Computed values

orthorhombic Sc₂Al₃Si in #51 by r2SCAN -> magnetic moment 0.00 μB/atom
rhombohedral Ca₃Y₅P₄ in #160 by r2SCAN -> formation energy -1.18 eV/atom
orthorhombic CrNb₂CN₂ (010) in #44, 6.5 Å thick film by r2SCAN -> magnetic moment 0.44 μB/atom
LaAl6 in Pm-3m by LDA -> volume 30.0 Å^3/atom
K2PdF4 in P4/mmm by PET-MAD-S 1.6 (machine-learned potential) -> volume 18.1 Å^3/atom
cubic InP in #216, uniaxially strained by +1.5% along [001] by PBEsol -> bulk modulus B0 66 GPa; vs measured: unstrained InP (cubic, F-43m): bulk modulus = 71 GPa
cubic PdSb in #198 by r2SCAN -> calculated density 9.52 g/cc, energy above the convex hull of competing phases 238 meV per atom, cohesion energy 3.51 eV/atom, electronic density of states at the Fermi level N(EF) 0.37 per eV per atom; vs measured: PdSb (sudburyite, P63/mmc): density = 9.37 g/cm³
cubic Rh₂FeGa in #225 by r2SCAN -> max. atomic moment 3.42 Bohr magnetons, μ_0M_s 0.97 T, absolute spin polarisation at the Fermi level 76 %, min(E_non-FM) − EFM 38 meV per magnetic atom
tetragonal Na₂Ba₂Po₂O in #139 by r2SCAN -> volume 31.8 Å^3/atom
rhombohedral LiPF₆ in #148 by PBE -> volume 12.0 Å^3/atom
tetragonal CuGaSnSe₄ in #82 by r2SCAN -> computed min. direct gap 0.79 eV
monoclinic V₃Si₅P in #5 by r2SCAN -> computed band-gap energy 0.00 eV